Calculated properties

orthorhombic Cl9 Cs5 Nb2 S4 (space group No. 71), Nb vacancy (V_Nb)
functional: hybrid DFT (HSE06)
remark: further charges may be stable
(−2/−1) thermodynamic transition level above the valence band edge: 1.41 eV
(−2/−1) thermodynamic transition level below the conduction band edge: 1.27 eV
(−3/−2) thermodynamic transition level above the valence band edge: 1.97 eV
(−3/−2) thermodynamic transition level below the conduction band edge: 0.71 eV

orthorhombic B3 O6 Y1 (space group No. 72), O vacancy (V_O), site 16k at 0.15 0.4 0.15
functional: hybrid DFT (HSE06)
(0/+2) thermodynamic transition level above the valence band edge: 3.45 eV
(0/+2) thermodynamic transition level below the conduction band edge: 3.48 eV
(−1/0) thermodynamic transition level above the valence band edge: 6.08 eV
(−1/0) thermodynamic transition level below the conduction band edge: 0.85 eV
(−2/−1) thermodynamic transition level above the valence band edge: 6.41 eV
(−2/−1) thermodynamic transition level below the conduction band edge: 0.52 eV

orthorhombic H1 N1 Sr1 (space group No. 62), O substitutional on N (O_N)
functional: DD-RSH-CAM
(−1/+1) thermodynamic transition level above the valence band edge: 2.87 eV
(−1/+1) thermodynamic transition level below the conduction band edge: 1.24 eV

monoclinic C₁₅H₁₂Br₂N₂O₃ (space group No. 9), H vacancy (V_H), site 4a at 0.25 0.03 0.76
functional: r2SCAN+rVV10 with HSE06 band edges
remark: further charges may be stable
(−1/0) thermodynamic transition level above the valence band edge: 1.62 eV
(−1/0) thermodynamic transition level below the conduction band edge: 1.57 eV

baddeleyite (ZrO₂), complex formed by a C substitutional on O and F at an interstitial site (C_O–Fᵢ)
functional: hybrid DFT (HSE06)
remark: C_O–F_i(0) can rearrange into a lower defect; the host may rearrange around C_O–F_i(0); C_O–F_i(-1) can rearrange into a lower defect; the host may rearrange around C_O–F_i(-1); C_O–F_i can rearrange into a lower defect
(−1/0) thermodynamic transition level above the valence band edge: 3.35 eV
(−1/0) thermodynamic transition level below the conduction band edge: 1.86 eV

Ag₂InAlSe₄ (space group No. 82), erbium incorporated on the silver sublattice, 2a site at (0, 0, 0)
functional: hybrid DFT (HSE06)
remark: further charges may be stable; 4f levels left out
(+1/+2) thermodynamic transition level above the valence band edge: 1.52 eV
(+1/+2) thermodynamic transition level below the conduction band edge: 0.08 eV
(0/+1) thermodynamic transition level above the valence band edge: 1.54 eV
(0/+1) thermodynamic transition level below the conduction band edge: 0.07 eV

CrVO4-type InPO₄, S substitutional on O (S_O), site 8g at 0.24 0.47 0.25
functional: r2SCAN with HSE06 band edges
(0/+1) thermodynamic transition level above the valence band edge: 0.93 eV
(0/+1) thermodynamic transition level below the conduction band edge: 3.53 eV

sapphire (Al₂O₃), complex formed by a C substitutional on O and a C substitutional on O (C_O–C_O)
functional: DFT (r2SCAN)
remark: a level of C_O–C_O may be missing
(+1/+2) thermodynamic transition level above the valence band edge: 2.76 eV
(0/+1) thermodynamic transition level above the valence band edge: 3.28 eV
(−1/0) thermodynamic transition level above the valence band edge: 4.07 eV
(−2/−1) thermodynamic transition level above the valence band edge: 4.57 eV

beta-Ca2SiO4 (space group P21/c), Si vacancy
functional: hybrid DFT (HSE06)
remark: further charges may be stable
(−4/−2) thermodynamic transition level above the valence band edge: 3.28 eV
(−4/−2) thermodynamic transition level below the conduction band edge: 3.36 eV

SrGa2As2 (space group P2/m), Ge on As's site, site 2m at 0.45 0 0.25
functional: r2SCAN with HSE06 band edges
(−1/0) thermodynamic transition level above the valence band edge: 0.01 eV
(−1/0) thermodynamic transition level below the conduction band edge: 0.81 eV

ordered Hf₀.₅Zr₀.₅O₂ (space group No. 7), complex formed by an O self-interstitial and an O self-interstitial (Oᵢ–Oᵢ), an ordered alloy
functional: DFT (r2SCAN)
remark: O_i–O_i(-4) may not be converged
(−4/0) thermodynamic transition level above the valence band edge: 1.35 eV

orthorhombic Ca1 O2 Zn1 (space group No. 33), O vacancy (V_O), site 4a at 0.1 0.14 0.45
functional: hybrid DFT (HSE06)
remark: further charges may be stable
(+1/+2) thermodynamic transition level above the valence band edge: 2.14 eV
(+1/+2) thermodynamic transition level below the conduction band edge: 1.70 eV
(0/+1) thermodynamic transition level above the valence band edge: 2.35 eV
(0/+1) thermodynamic transition level below the conduction band edge: 1.49 eV

chalcopyrite AgGaS₂ (space group No. 122), Ga on the Ag site (Ga_Ag)
functional: hybrid DFT (HSE06)
remark: further charges may be stable
(0/+2) thermodynamic transition level above the valence band edge: 1.44 eV
(0/+2) thermodynamic transition level below the conduction band edge: 0.81 eV

tetragonal Li4 O5 U1 (space group No. 87), F substitutional on O (F_O), site 8h at 0.09 0.71 0
functional: r2SCAN with HSE06 band edges
(0/+1) thermodynamic transition level above the valence band edge: 2.54 eV
(0/+1) thermodynamic transition level below the conduction band edge: 1.50 eV

triclinic Au1 Cl1 O3 Se1 (space group No. 2), O vacancy (V_O), site 2i at 0.34 0.65 0.05
functional: DD-RSH-CAM
remark: further charges may be stable
(0/+2) thermodynamic transition level above the valence band edge: 1.15 eV
(0/+2) thermodynamic transition level below the conduction band edge: 2.79 eV

BaMo4O8(PO4)2 (space group I-42m), interstitial O
functional: hybrid DFT (HSE06)
remark: further charges may be stable
(−1/0) thermodynamic transition level above the valence band edge: 1.68 eV
(−1/0) thermodynamic transition level below the conduction band edge: 1.53 eV
(−2/−1) thermodynamic transition level above the valence band edge: 3.14 eV
(−2/−1) thermodynamic transition level below the conduction band edge: 0.07 eV

cubic Al1 Ba2 Nb1 O6 (space group No. 225), W substitutional on Nb (W_Nb)
functional: hybrid DFT (HSE06)
(0/+1) thermodynamic transition level above the valence band edge: 3.46 eV
(0/+1) thermodynamic transition level below the conduction band edge: 1.02 eV
(−1/0) thermodynamic transition level above the valence band edge: 3.96 eV
(−1/0) thermodynamic transition level below the conduction band edge: 0.53 eV

Cu2InGaO4 (space group P-3m1), Mg on In's site
functional: r2SCAN with HSE06 band edges
remark: further charges may be stable
(−1/0) thermodynamic transition level above the valence band edge: 0.50 eV
(−1/0) thermodynamic transition level below the conduction band edge: 1.36 eV

monoclinic Ga₂O₃, complex formed by a C substitutional on O and a Ge substitutional on Ga (C_O–Ge_Ga)
functional: PBE0
remark: C_O–Ge_Ga(+5) may not be converged; the host may rearrange around C_O–Ge_Ga(+5)
(+1/+5) thermodynamic transition level above the valence band edge: 2.15 eV

monoclinic Ba3 F3 N1 (space group No. 11), Eu substitutional on Ba (Eu_Ba), site 2e at 0.08 0.25 0.37
functional: hybrid DFT (HSE06)
(0/+1) thermodynamic transition level above the valence band edge: 1.38 eV
(0/+1) thermodynamic transition level below the conduction band edge: 0.89 eV

MgAl₂O₄ spinel (space group No. 227), O vacancy (V_O)
functional: hybrid DFT (HSE06)
remark: further charges may be stable
(+1/+2) thermodynamic transition level above the valence band edge: 3.45 eV
(+1/+2) thermodynamic transition level below the conduction band edge: 3.72 eV
(0/+1) thermodynamic transition level above the valence band edge: 4.08 eV
(0/+1) thermodynamic transition level below the conduction band edge: 3.10 eV

sphalerite ZnTe, In substitutional on Zn (In_Zn)
functional: DD-RSH-CAM
(−1/+1) thermodynamic transition level above the valence band edge: 2.20 eV
(−1/+1) thermodynamic transition level below the conduction band edge: 0.60 eV

orthorhombic Cu2 Mg1 S4 Si1 (space group No. 31), H at an interstitial site (Hᵢ)
functional: hybrid DFT (HSE06)
(−1/+1) thermodynamic transition level above the valence band edge: 1.24 eV
(−1/+1) thermodynamic transition level below the conduction band edge: 1.83 eV

triclinic C₈H₁₄ClGaN₆S₂ (space group No. 2), H vacancy (V_H), site 2i at 0.22 0.23 0.76
functional: r2SCAN+rVV10 with HSE06 band edges
(0/+1) thermodynamic transition level above the valence band edge: 0.13 eV
(0/+1) thermodynamic transition level below the conduction band edge: 2.14 eV
(−1/0) thermodynamic transition level above the valence band edge: 1.88 eV
(−1/0) thermodynamic transition level below the conduction band edge: 0.39 eV

SrCaSi (space group Pnma), interstitial Sr
functional: hybrid DFT (HSE06)
remark: further charges may be stable
(+1/+2) thermodynamic transition level above the valence band edge: 0.83 eV
(+1/+2) thermodynamic transition level below the conduction band edge: 0.03 eV
(0/+1) thermodynamic transition level above the valence band edge: 0.86 eV
(0/+1) thermodynamic transition level below the conduction band edge: 0.00 eV

rhombohedral Ga1 In1 O4 Zn1 (space group No. 160), P substitutional on In (P_In)
functional: DD-RSH-CAM
remark: further charges may be stable
(+1/+2) thermodynamic transition level above the valence band edge: 4.36 eV
(+1/+2) thermodynamic transition level below the conduction band edge: 0.11 eV
(0/+1) thermodynamic transition level above the valence band edge: 4.44 eV
(0/+1) thermodynamic transition level below the conduction band edge: 0.03 eV

rhombohedral K1 O2 Sc1 (space group No. 166), O self-interstitial (Oᵢ)
functional: r2SCAN with HSE06 band edges
remark: further charges may be stable
(0/+1) thermodynamic transition level above the valence band edge: 1.06 eV
(0/+1) thermodynamic transition level below the conduction band edge: 4.31 eV
(−2/0) thermodynamic transition level above the valence band edge: 3.31 eV
(−2/0) thermodynamic transition level below the conduction band edge: 2.05 eV

cubic Ga5 Lu3 O12 (space group No. 230), N substitutional on O (N_O)
functional: r2SCAN with HSE06 band edges
(+2/+3) thermodynamic transition level above the valence band edge: 0.96 eV
(+2/+3) thermodynamic transition level below the conduction band edge: 4.25 eV
(+1/+2) thermodynamic transition level above the valence band edge: 1.64 eV
(+1/+2) thermodynamic transition level below the conduction band edge: 3.56 eV
(0/+1) thermodynamic transition level above the valence band edge: 1.68 eV
(0/+1) thermodynamic transition level below the conduction band edge: 3.53 eV

ottemannite Sn2S3 (space group Pnma), interstitial H
functional: hybrid DFT (HSE06)
(−1/+1) thermodynamic transition level above the valence band edge: 1.03 eV
(−1/+1) thermodynamic transition level below the conduction band edge: 0.31 eV

hexagonal Ag1 Ba1 Sb1 (space group No. 194), Sr substitutional on Ag (Sr_Ag)
functional: hybrid DFT (HSE06)
(0/+1) thermodynamic transition level above the valence band edge: 0.51 eV
(0/+1) thermodynamic transition level below the conduction band edge: 0.00 eV

pucherite (BiVO₄), Sn substitutional on Bi (Sn_Bi)
functional: r2SCAN with HSE06 band edges
(−1/+1) thermodynamic transition level above the valence band edge: 2.26 eV
(−1/+1) thermodynamic transition level below the conduction band edge: 1.48 eV

cubic B1 N1 (space group No. 216), complex formed by a C substitutional on B and a S substitutional on N (C_B–S_N)
functional: PBE0
remark: C_B–S_N(0) can rearrange into a lower defect; C_B–S_N can rearrange into a lower defect
(0/+1) thermodynamic transition level above the valence band edge: 4.57 eV